Computed values

[AM05] trigonal TaHf2C3 (P-3m1): heat of formation = -0.92 eV/atom
[r²SCAN] orthorhombic GdLuCo2O6 (Pmc21): volumetric mass density = 8.84 g/cm3, energy relative to the most stable decomposition products = 5 meV per atom, cohesive energy = 6.05 eV/atom
[PBEsol] tetragonal SnHgS2 (P-4m2) (remark: without LO-TO splitting): maximum zone-center phonon frequency (no LO-TO splitting) = 244 1/cm
[BLYP] B2 CoAl: atomic volume = 11.9 Å³/atom
[r²SCAN] NbVF6 (Fm-3m): volumetric mass density = 3.30 g/cm3, energy relative to the most stable decomposition products = 10 meV per atom, cohesive energy = 5.24 eV/atom
[r2SCAN+rVV10] rhombohedral (NO2)AgF6 (R-3): volumetric mass density = 3.51 g/cm3, cohesive energy = 2.67 eV/atom
[RPBE] tetragonal CuRhAl2 (P4/mmm): atomic volume = 13.7 Å³/atom
[r2SCAN, of the electrons alone, at long wavelengths] InCl (Cmcm): optical refractive index = 2.423, birefringence = 0.270